Al₂NiNd [Cmcm, #63] / DFT (PBEsol) / cell volume 292.0 Å³ / number of atoms in the cell 16 / volume per atom 18.25 Å³
Zn₂Mg₄S₃Se₃ [P3m1, #156] / r2SCAN meta-GGA / unit cell volume (Z = 1) 279.9 Å³
PtZn2Al [Pmmn] / DFT (PBEsol) / unit-cell volume (Z = 2) 112.6 Å³
Hf₂GeO₆ [C2/c, #15] / r2SCAN meta-GGA / unit cell volume 384.5 Å³ / number of atoms in the cell 36
ordered MgZnHf₀.₅Ti₀.₅Ir [P-4m2, #115] / SOGGA / unit cell volume 123.8 Å³ / number of atoms in the cell 8
Sc3Mg2In [P-3m1] / r2SCAN meta-GGA / unit cell volume 136.1 Å³ / number of atoms in the cell 6 / volume per atom 22.68 Å³
K2Zn6O7 [P42/mnm] / r²SCANh / unit-cell volume (Z = 2) 386.4 Å³
Ga4AlInN6 [Cmmm] / rev-vdW-DF2 / cell volume 245.7 Å³ / number of formula units Z 2
Ce₂NBi [P4/nmm, #129] / MACE-MPA-0 (machine-learned potential) / volume of the unit cell 200.9 Å³ / number of atoms in the cell 8 / volume per atom 25.11 Å³
Zn₅CdTe₃Se₃ [Cm, #8] / PET-OMAD-S (machine-learned potential) / cell volume V (Z = 2) 626.0 Å³
ordered Sn₀.₂₅Si₀.₂₅Ge₀.₅ [P3m1, #156] / DFT (PBEsol) / unit cell volume (12 atoms) 297.6 Å³ / volume per atom 24.80 Å³
GaZnCoIr [F-43m, #216] / MACE-MPA-0 (machine-learned potential) / unit cell volume (Z = 4) 211.4 Å³
ordered Si₀.₅Ge₀.₅ [Imm2, #44] / GFN1-xTB (tight binding) / cell volume (8 atoms) 194.3 Å³
Tl2Cu5Te5 [Cmcm] / DFT (PBEsol) / cell volume (48 atoms) 1139 Å³
Cd23PtSe24 [P-1] / HSE06 hybrid DFT / unit cell volume (48 atoms) 1184 Å³
Cs2Rb2Na8As3P [Fmm2] / r2SCAN meta-GGA / unit cell volume (64 atoms) 2068 Å³ / volume per atom 32.31 Å³